Simulation summary

Compound	Space group	Theory	Result
KTl₂UBr₆	R3, rhombohedral	hybrid DFT (HSE06)	magnitude of the largest U magnetic moment within atomic spheres 2.78 Bohr magnetons
nickel metavanadate	C2/c, monoclinic	hybrid DFT (HSE06)	magnitude of the largest Ni magnetic moment within atomic spheres 1.71 Bohr magnetons
Rb₃Cu₂ZnF₉	P3̄m1, trigonal	hybrid DFT (HSE06)	magnitude of the largest Cu magnetic moment within atomic spheres 0.86 Bohr magnetons
Cs₂KPa₂O₇	I4/mmm, tetragonal	hybrid DFT (HSE06)	magnitude of the largest O magnetic moment within atomic spheres 0.22 Bohr magnetons
AgNiF₆	P2₁/c, monoclinic	hybrid DFT (HSE06)	magnitude of the largest Ag magnetic moment within atomic spheres 1.00 Bohr magnetons; magnitude of the largest Ni magnetic moment within atomic spheres 0.87 Bohr magnetons; magnitude of the largest F magnetic moment within atomic spheres 0.12 Bohr magnetons
AgPd2AuF8	P-1	hybrid DFT (HSE06)	magnitude of the largest Au magnetic moment within atomic spheres 0.60 Bohr magnetons; magnitude of the largest Ag magnetic moment within atomic spheres 0.56 Bohr magnetons
Cs₃Re₄O₄(PO₄)₃	P4̄3m, cubic	hybrid DFT (HSE06)	magnitude of the largest Re magnetic moment within atomic spheres 0.27 Bohr magnetons
VSe2F5	P-1	hybrid DFT (HSE06)	magnitude of the largest V magnetic moment within atomic spheres 0.75 Bohr magnetons; magnitude of the largest Se magnetic moment within atomic spheres 0.18 Bohr magnetons
BiAlOsO₆	P312, trigonal	hybrid DFT (HSE06)	magnitude of the largest Os magnetic moment within atomic spheres 0.89 Bohr magnetons
Ba₂PaZrO₆	P4/mmm, tetragonal	hybrid DFT (HSE06)	magnitude of the largest Pa magnetic moment within atomic spheres 0.66 Bohr magnetons
Rb₂MnCl₆	Fm3̄m, cubic	hybrid DFT (HSE06)	magnitude of the largest Mn magnetic moment within atomic spheres 3.18 Bohr magnetons
Fe2V(PO4)3	C2/c	hybrid DFT (HSE06)	magnitude of the largest Fe magnetic moment within atomic spheres 4.01 Bohr magnetons; magnitude of the largest V magnetic moment within atomic spheres 1.60 Bohr magnetons
tungsten pentafluoride	C2/c, monoclinic	hybrid DFT (HSE06)	magnitude of the largest W magnetic moment within atomic spheres 0.42 Bohr magnetons
Rb₃Fe₂Cl₈	C2/m, monoclinic	hybrid DFT (HSE06)	magnitude of the largest Fe magnetic moment within atomic spheres 3.75 Bohr magnetons
V₅(PO₄)₂(P₂O₇)₂	P2₁/c, monoclinic	hybrid DFT (HSE06)	magnitude of the largest V magnetic moment within atomic spheres 1.86 Bohr magnetons
Ni3PtO2(BO3)2	C2/m	hybrid DFT (HSE06)	magnitude of the largest Ni magnetic moment within atomic spheres 1.73 Bohr magnetons